crystal; symmetry; system; theory; remark; result
Ge2 Sb2 Se5; P-3m1, no. 164; electrons in the conduction band; HSE06 + spin-orbit coupling; -; "maximum PF/τ at 600 K with a Seebeck coefficient of at least 100 μV/K in magnitude 22 ×10¹⁰ W/(m K² s); maximum PF/τ at 900 K with a Seebeck coefficient of at least 100 μV/K in magnitude 26 ×10¹⁰ W/(m K² s)"
As2 Se2 Te1; R-3m, no. 166; holes in the valence band; HSE06 + spin-orbit coupling; -; "highest power factor normalised by the relaxation time at room temperature 18 ×10¹⁰ W/(m K² s); highest power factor normalised by the relaxation time at 600 K 51 ×10¹⁰ W/(m K² s); highest power factor normalised by the relaxation time at 900 K 90 ×10¹⁰ W/(m K² s)"
Y2O2(CN2) (yttrium dioxymonocyanamide); P6_3/mmc, no. 194; electrons in the conduction band; r2SCAN + spin-orbit coupling; -; "highest power factor normalised by the relaxation time at room temperature 6.7 ×10¹⁰ W/(m K² s); highest power factor normalised by the relaxation time at 600 K 20 ×10¹⁰ W/(m K² s); highest power factor normalised by the relaxation time at 900 K 33 ×10¹⁰ W/(m K² s)"
1T-titanium(IV) selenide; -; electrons in the conduction band; r2SCAN + spin-orbit coupling; The undoped crystal's own electrons and holes change the coefficient by 10 μV/K or more up to 10²¹ per cm³ at 300 K, up to 10²¹ at 600 K and up to 10²¹ at 900 K, and the second set's often at heavier doping and lower temperature too. Those values hang on the overlap, and on giving electrons and holes the same relaxation time. r2SCAN can close a real gap. HSE06 gives these bands no gap; "highest power factor normalised by the relaxation time at room temperature 7.6 ×10¹⁰ W/(m K² s); highest power factor normalised by the relaxation time at 600 K 18 ×10¹⁰ W/(m K² s); highest power factor normalised by the relaxation time at 900 K 21 ×10¹⁰ W/(m K² s)"
SnC2O4 (stannous oxalate); C2/c, no. 15; holes in the valence band; r2SCAN + spin-orbit coupling; -; "highest power factor normalised by the relaxation time at room temperature 27 ×10¹⁰ W/(m K² s); highest power factor normalised by the relaxation time at 600 K 42 ×10¹⁰ W/(m K² s); highest power factor normalised by the relaxation time at 900 K 46 ×10¹⁰ W/(m K² s)"
S2 Se2 Te3 Y4; C2/m, no. 12; holes in the valence band; r2SCAN + spin-orbit coupling; -; "highest power factor normalised by the relaxation time at room temperature 17 ×10¹⁰ W/(m K² s); highest power factor normalised by the relaxation time at 600 K 21 ×10¹⁰ W/(m K² s); highest power factor normalised by the relaxation time at 900 K 21 ×10¹⁰ W/(m K² s)"
C6H4CdN4S2; P2_1/m, no. 11; holes in the valence band; r2SCAN + spin-orbit coupling; -; "highest power factor normalised by the relaxation time at room temperature 13 ×10¹⁰ W/(m K² s); highest power factor normalised by the relaxation time at 600 K 18 ×10¹⁰ W/(m K² s); highest power factor normalised by the relaxation time at 900 K 19 ×10¹⁰ W/(m K² s)"
Ba(C2H2O4)(C2O4)·2H2O; C2/c; electrons; HSE06 + spin-orbit coupling; The electrons are so heavy that they may hop rather than move in bands, which the calculation assumes; "highest power factor normalised by the relaxation time at room temperature 6.8 ×10¹⁰ W/(m K² s); highest power factor normalised by the relaxation time at 600 K 5.7 ×10¹⁰ W/(m K² s); highest power factor normalised by the relaxation time at 900 K 4.4 ×10¹⁰ W/(m K² s)"
Cs2 P2 Si1; Ibam, no. 72; holes in the valence band; r2SCAN + spin-orbit coupling; -; "highest power factor normalised by the relaxation time at room temperature 4.9 ×10¹⁰ W/(m K² s); highest power factor normalised by the relaxation time at 600 K 14 ×10¹⁰ W/(m K² s); highest power factor normalised by the relaxation time at 900 K 20 ×10¹⁰ W/(m K² s)"
Al2 Si1 Te1; I-42d, no. 122; holes in the valence band; HSE06 + spin-orbit coupling; -; "maximum PF/τ at room temperature with a Seebeck coefficient of at least 100 μV/K in magnitude 9.5 ×10¹⁰ W/(m K² s); maximum PF/τ at 600 K with a Seebeck coefficient of at least 100 μV/K in magnitude 36 ×10¹⁰ W/(m K² s)"
Bi2 Mg1 O6 Pt1; P2_1/c, no. 14; electrons in the conduction band; r2SCAN + spin-orbit coupling; -; "highest power factor normalised by the relaxation time at room temperature 12 ×10¹⁰ W/(m K² s); highest power factor normalised by the relaxation time at 600 K 31 ×10¹⁰ W/(m K² s); highest power factor normalised by the relaxation time at 900 K 44 ×10¹⁰ W/(m K² s)"
S3 Se1 Sn4; Pm, no. 6; holes in the valence band; r2SCAN + spin-orbit coupling; The undoped crystal's own electrons and holes change the coefficient by 10 μV/K or more up to 10¹⁸ per cm³ at 900 K, and the second set's often at heavier doping and lower temperature too. Those values hang on the gap, and on giving electrons and holes the same relaxation time. r2SCAN usually makes a gap too narrow. HSE06 gives these bands a gap of 0.99 eV; "highest power factor normalised by the relaxation time at room temperature 6.2 ×10¹⁰ W/(m K² s); highest power factor normalised by the relaxation time at 900 K 31 ×10¹⁰ W/(m K² s)"